compound	space group	theory	volume of the conventional unit cell (16 atoms) [Å³]
MgHgSn$_2$P$_4$	I-4	PBEsol+D3(BJ)	388.6